Computed values

cubic Pb2Pr2O7 (Fd-3m, no. 227) by r²SCAN -> volume of the conventional unit cell 1312 Å³, number of formula units Z 8, volume per atom 14.91 Å³
Mg3Y3ZnSi2 (P-62m) by r²SCAN -> volume of the conventional unit cell (9 atoms) 194.0 Å³
Hf3Zr2TiC4N2 (P21/m) by GGA-PBEsol -> volume of the conventional unit cell 282.2 Å³, number of formula units Z 2
delafossite CuAlO2 (R-3m) by GGA-PBEsol -> volume of the conventional unit cell (hexagonal axes, 12 atoms) 119.1 Å³
Sc2Cu2Ag (P4/mbm) by r²SCAN -> volume of the conventional unit cell (10 atoms) 171.8 Å³
NbW4TiC6 (P-6m2) by revTPSS -> volume of the conventional unit cell (Z = 1) 126.7 Å³
orthorhombic Au3In (Pmmn, no. 59) by PET-OMat-S (machine-learned potential) -> volume of the conventional unit cell (Z = 2) 150.8 Å³, volume per atom 18.86 Å³
monoclinic Tb2(CN2)3 (C2/m, no. 12) by r²SCAN -> volume of the conventional unit cell 283.4 Å³, number of atoms in the cell 22
rhombohedral Al2(CN2)3 (R-3c, no. 167) by r2SCAN+rVV10 -> volume of the conventional unit cell (hexagonal axes, 66 atoms) 693.7 Å³
tetragonal SiGe3 (P-4m2, no. 115) by r²SCAN -> volume of the conventional unit cell 88.13 Å³, number of atoms in the cell 4, volume per atom 22.03 Å³
Cd2Cr3O8 (P-1) by r2SCAN+U -> volume of the conventional unit cell 149.5 Å³, number of atoms in the cell 13
orthorhombic Pb4SiGe3 (Pmm2, no. 25) by GGA-PBEsol -> volume of the conventional unit cell 235.2 Å³, number of formula units Z 1